formula & symmetry & case & functional & remark & result \\
\hline
La$_{3}$Bi$_{3}$O$_{11}$ & Pn$\bar{3}$, #201 & - & r2SCAN meta-GGA & - & magnetic moment per atom 0.00 Bohr magnetons per atom \\
C10H6O6 & C2/c & - & evGW0@r²SCAN & - & calculated direct gap E$_{g}$,dir 5.100 eV \\
Mo$_{3}$Te$_{2}$S$_{4}$ & P3m1, #156 & valence-band holes & HSE06 with spin–orbit coupling & - & Seebeck coefficient at 900 K and a carrier concentration of 1e+18 cm⁻³ -10 μV K⁻¹; Seebeck coefficient at 900 K and a carrier concentration of 1e+19 cm⁻³ -10 μV K⁻¹; Seebeck coefficient at 900 K and a carrier concentration of 1e+20 cm⁻³ -7 μV K⁻¹; Seebeck coefficient at 900 K and a carrier concentration of 1e+21 cm⁻³ 14 μV K⁻¹ \\
RbGeB$_{3}$O$_{7}$ & Pna2$_{1}$, #33 & - & r2SCAN meta-GGA & - & ε$_{inf}$ 2.47; ionic permittivity 3.01; optical refractive index 1.57; linear birefringence 0.037; below-gap reflectance 0.049; electronic polarizability α$_{e}$ 12.2 Å³ per formula unit \\
K$_{3}$Sr$_{2}$UO$_{6}$ & C2/m, #12 & - & r²SCAN+U & - & spin splitting between the valence band edges 1.48 eV; energy separation between the spin-up and spin-down conduction band minima 0.22 eV \\
3R-tungsten(IV) selenide & R3m, #160 & W self-interstitial (W$_{i}$), in the growth limit that most favours this defect & r²SCAN+rVV10 with HSE06 band edges & further charges may be stable & E$_{f}$(q = +4, E$_{F}$ = E$_{VBM}$) 5.22 eV; E$_{f}$(q = +3, E$_{F}$ = E$_{VBM}$) 4.35 eV; E$_{f}$(q = +2, E$_{F}$ = E$_{VBM}$) 4.28 eV; E$_{f}$(q = +1, E$_{F}$ = E$_{VBM}$) 4.67 eV; E$_{f}$(q = 0, E$_{F}$ = E$_{VBM}$) 5.55 eV \\
LiInP$_{2}$O$_{7}$ (lithium indium pyrophosphate) & P2$_{1}$, #4 & valence-band holes & HSE06 with spin–orbit coupling & The holes are so heavy that they may hop rather than move in bands, which the calculation assumes & Seebeck coefficient at room temperature and a carrier concentration of 1e+18 cm⁻³ 768 μV K⁻¹; Seebeck coefficient at room temperature and a carrier concentration of 1e+19 cm⁻³ 570 μV K⁻¹; Seebeck coefficient at room temperature and a carrier concentration of 1e+20 cm⁻³ 372 μV K⁻¹; Seebeck coefficient at room temperature and a carrier concentration of 1e+21 cm⁻³ 173 μV K⁻¹ \\
RbMnBr$_{2}$F & P4/mmm, #123 & - & r²SCAN+U+rVV10 & - & electric field gradient V$_{zz}$ at Rb 1.52 ×10²¹ V/m²; η of the EFG at Rb 0.00; magnitude of e²qQ/h at the Rb site 4.90 MHz; maximum rubidium nuclear quadrupole resonance (NQR) frequency 2.45 MHz; electric field gradient V$_{zz}$ at Mn -7.02 ×10²¹ V/m²; η of the EFG at Mn 0.00 \\
TiSi$_{2}$O$_{6}$ & C2/c, #15 & N replacing O (N$_{O}$), at (0.12, 0.07, 0.63), Wyckoff 8f & r²SCAN with HSE06 band edges & further charges may be stable & unpaired electron number in the q = +3 state 0.00; unpaired electron number in the q = +2 state 1; unpaired electron number in the q = 0 state 1; unpaired electron number in the q = -1 state 0.00 \\
SrAuBi & P63/mmc & - & r²SCAN+rVV10 & - & modulus of rigidity (G) 25.1 GPa; Young's modulus of elasticity 64.6 GPa; Poisson's ratio ν 0.29; density ρ 9.33 g/cm³; B 44.3 GPa; A^U 0.64 \\
PbCaF4 & P4/mmm & - & PET-MAD-S 1.6+D3(BJ) (machine-learned potential) & - & wavenumber of the lowest-lying optical phonon at the Brillouin zone centre (negative if imaginary) 101.2 cm⁻¹; average κ$_{L}$ at room temperature 2.700 W/m-K; lattice thermal conductivity κ$_{⊥}$ (normal to c) at room temperature 2.956 W/m-K; lattice thermal conductivity parallel to c (300 K) 2.188 W/m-K; mean phonon thermal conductivity κ$_{ph}$ at room temperature, excluding phonon-isotope scattering 2.703 W/m-K \\
Cu2InGaS4 & I-42m & at 300 K & r2SCAN meta-GGA & - & median mean free path of heat-carrying phonons 160 nm; median group velocity of heat-carrying phonons 2.5 km/s; thermal-conductivity-weighted median phonon lifetime 67 ps \\
Ca$_{3}$BN$_{3}$ & P4/mmm, #123 & B vacancy (V$_{B}$) & r²SCAN with HSE06 band edges & - & unpaired electron number in the q = 0 state 1; unpaired electron number in the q = -1 state 0.00; unpaired electron number in the q = -2 state 1; unpaired electron number in the q = -3 state 0.00 \\
V4CoAuC2 & P-6m2 & - & r2SCAN meta-GGA & - & ΔE$_{f}$ -0.35 eV per atom \\
GdSn$_{3}$ & Pm$\bar{3}$m, #221 & - & r2SCAN meta-GGA & - & electric field gradient V$_{zz}$ at Sn 16.1 ×10²¹ V/m²; η of the EFG at Sn 0.00 \\
β-calcium tetraborate & - & - & r2SCAN meta-GGA & - & r2SCAN band gap before spin-orbit correction 7.11 eV \\